Computed values

Task: estimate the r2SCAN+rVV10 with HSE06 band edges result for F-43m CdSe(100) on P-4m2 CdZnTe2(001) [zincblende (100)], fit 4 (remark: not checked against measurements).
Answer: hole barrier from the film into the substrate -0.73 eV and electron barrier from the substrate into the film -0.87 eV

Task: estimate the r2SCAN+rVV10 with HSE06 band edges result for CdF2(110) on a SrBi2Ta2O9(100) substrate.
Answer: hole barrier from the film into the substrate -2.21 eV and electron barrier from the substrate into the film -0.73 eV